First-principles data

Calculations on L12 Mn3Sb (Pm-3m) with r²SCAN yield a ⟨V_Bader⟩(Mn) of 13.8 Å3 and a ⟨V_Bader⟩(Sb) of 23.7 Å3.